First-principles data

tetragonal W2La3N6 (I4/mmm, no. 139) | DFT-r2SCAN | calculated band gap: 0.00 eV
sodalite-type MgO, no spin | r2SCAN+U | formation energy: -2.85 eV per atom [observed: MgO (Fm-3m): formation enthalpy = -601.7 kJ/mol, or -3.1181 eV/atom (298 K, coarse-crystalline)]